DFT results

Q: What does r²SCAN+rVV10 give for AgSnTe3 in No. 12?
A: The plasma frequency is 1.29 eV, the rms Fermi velocity is 3.70 ×10⁵ m/s, the resistivity times mean free path is 115 ×10⁻¹⁶ Ω m², the lowest plasma frequency is 0.72 eV, the highest plasma frequency is 1.89 eV and the resistivity times mean free path along best axis is 58.4 ×10⁻¹⁶ Ω m².

Q: What does r²SCAN+rVV10 give for Na18Mg18RhSnBi16 in P4mm?
A: The theoretical band gap is 0.00 eV.

Q: What does DFT-r2SCAN give for ZrAuZn4 in No. 191?
A: The states at Fermi level with spin-orbit coupling is 0.39 per eV per atom.

Q: What does DFT-r2SCAN give for InAl5 in No. 12?
A: The theoretical band gap is 0.00 eV.